Simulation summary

LaRuIrAsP (#21)
functional: r2SCAN+SOC
near-Fermi-level density of states (DOS, window half-width ≈ 0.4 eV): 0.467 states/eV per atom
energy per atom referenced to the C2221 atomic arrangement: 6.890 meV atom⁻¹

PtGaGe (F-43m), neutral Ge-on-Ga antisite, 24-atom cell
functional: r2SCAN
near-Fermi-level density of states (DOS, window half-width ≈ 0.4 eV): 0.279 states/eV per atom